Computed values

| Crystal | Symmetry | Theory | Result |
|---|---|---|---|
| manganic oxide | R-3 | hybrid DFT (HSE06) | unit-cell volume (hexagonal axes, 30 atoms) 305.1 Å³ |
| KLaZrSnO6 | I-4 | DFT (r2SCAN) | conventional cell volume 271.8 Å³; number of atoms in the cell 20; volume per atom 13.59 Å³ |
| BaLaMgRuO6 | I-4 | DFT (r2SCAN) | cell volume (Z = 2) 253.2 Å³; volume per atom 12.66 Å³ |
| CsK3Hf4Te8 (cesium potassium hafnium telluride) | R3m | DFT (PBEsol) | conventional cell volume (hexagonal axes) 1471 Å³; number of formula units Z 3; volume per atom 30.65 Å³ |